Simulation summary

1. tetragonal AlMgSc6 in P4/mmm: r²SCAN ΔEf -0.11 eV atom⁻¹
2. PrNiC2 in Amm2: r²SCAN optical absorption per unit volume of a small spherical particle in water between 400 and 700 nm 15 μm²/μm³, optical absorption per unit volume of a small spherical particle in water between 700 and 1350 nm 6.5 μm²/μm³
3. orthorhombic AuTa4 in Fmmm: r²SCAN elastic constant C11 248 GPa, elastic constant C12 168 GPa, elastic constant C13 181 GPa, elastic constant C22 243 GPa, elastic constant C23 158 GPa, elastic constant C33 301 GPa
4. cubic CLa6OSn2 in Fm-3m: r²SCAN elastic constant C11 133 GPa, elastic constant C12 38.2 GPa, elastic constant C44 36.1 GPa
5. trigonal GaMnMoN in P-3m1: r²SCAN (remark: metallic, and in good metals electrons carry most of the heat) Pugh's ratio B/G 2.33, longitudinal speed of sound 5.61 km/s, shear-wave speed cs 2.93 km/s, mean acoustic wave velocity 3.28 km/s, Debye temperature (ΘD) 424 K, minimum lattice thermal conductivity κ_min 1.2 W/m-K
6. orthorhombic Al4PdPtY2 in Amm2: r²SCAN average volume per atom 19.0 A^3/atom
7. monoclinic AgH2PSe2 in C2/m: r²SCAN+rVV10 mean Ag Bader volume 22.3 Å³, mean P Bader volume 12.3 Å³, mean H Bader volume 9.2 Å³, mean Se Bader volume 29.2 Å³
8. kermesite (OS2Sb2) in P-1, n-type carriers: r²SCAN + spin-orbit coupling 900 K Seebeck coefficient when doped to 1e+18 carriers per cubic centimeter -636 uV/K, 900 K Seebeck coefficient when doped to 1e+19 carriers per cubic centimeter -438 uV/K, 900 K Seebeck coefficient when doped to 1e+20 carriers per cubic centimeter -240 uV/K, 900 K Seebeck coefficient when doped to 1e+21 carriers per cubic centimeter -43 uV/K
9. amorphous Te-Sb-Ga (32 at.% Sb and 18 at.% Ga, balance Te): r²SCAN with HSE06's shift (remark: a learned potential made the glass; this method failed a lab check: Tauc gap, between like materials) calculated Tauc gap 0.724 eV
10. tetragonal Bi4F2OSr8 in I4/mmm: r²SCAN+rVV10 ΔEf -2.03 eV atom⁻¹
11. tetragonal LaMg8 in I4/mmm: r²SCAN La 5d orbital occupancy per atom 3.7, EF-referenced center of mass of the occupied La 5d partial DOS -1.21 eV, La 4f orbital occupancy per atom 0.1, EF-referenced center of mass of the occupied La 4f partial DOS -1.00 eV
12. tetragonal DyIn5Rh in P4/mmm: r²SCAN N_5d(EF) of Dy in states/(eV·Dy atom) 0.39, N_4d(EF) of Rh in states/(eV·Rh atom) 0.33, N_5s(EF) of In in states/(eV·In atom) 0.043, N_5p(EF) of In in states/(eV·In atom) 0.20
13. tetragonal Cr2Zr in I41/amd, (101) surface, top layer Zr, then Cr: r²SCAN WF 3.91 eV
14. tetragonal Ir3MgSb4Sr2 in P-4m2: r²SCAN average partial charge on strontium by Bader partitioning 1.42 e, average partial charge on magnesium by Bader partitioning 1.57 e, average partial charge on iridium by Bader partitioning -1.25 e, average partial charge on antimony by Bader partitioning -0.17 e
15. TaNi2(001)/Ba3Nb2O8(0001) stack: r²SCAN+rVV10 shortest interfacial contact distance 1.97 Å, interface dipole Δ 4.16 eV
16. rhombohedral F6GeMn in R-3: r²SCAN+U largest sphere-integrated spin magnetic moment 4.29 μB